Computed values

monoclinic BeCdTe$_2$ (space group #8), for T = 300 K by r2SCAN+rVV10 → 100 × F$_{cubic}$/F$_{harmonic}$ at classical thermal displacements 20, % of heat-carrying phonon scattering from 4ph processes 15, 100 × κ$_C$/(κ$_P$ + κ$_C$) 1